DFT results

## C49 titanium disilicide
revTPSS results
net moment: 0.00 μB per formula unit

## Cl4GeLiTl in Cc, No. 9
r2SCAN meta-GGA results
net moment: 0.00 μB per formula unit

## B6Co2Th in Immm, No. 71
r2SCAN meta-GGA results
net moment: 1.14 μB per formula unit

## CdNi4O8Zn in F-43m, No. 216
r2SCAN meta-GGA results
remark: another spin order may be lower
net moment: 4.00 μB per formula unit

## Co4FePd in Cm, No. 8
DFT (PBEsol) results
remark: another spin order may be lower
net moment: 9.47 μB per formula unit

## AgF6Rb2Tl in Fm-3m, No. 225
HSE06 hybrid DFT results
net moment: 0.00 μB per formula unit

## RuTaTe4 in C2/m, No. 12
r2SCAN meta-GGA results
net moment: 0.00 μB per formula unit

## FeMnO6Y2 in P-6m2, No. 187
DFT (PBE) results
remark: not the ground state
net moment: 8.23 μB per formula unit

## N2TeU2 in I4/mmm, No. 139
BLYP results
net moment: 4.00 μB per formula unit

## As3FeLa2Rh4 in P-4m2, No. 115
r²SCAN+SOC results
remark: another spin order may be lower
net moment: 2.89 μB per formula unit

## La5PdSe4 in I4/mmm, No. 139
r²SCAN+rVV10 results
net moment: 0.00 μB per formula unit

## SnS2 in P42/nmc
HSE06+D3 results
net moment: 0.00 μB per formula unit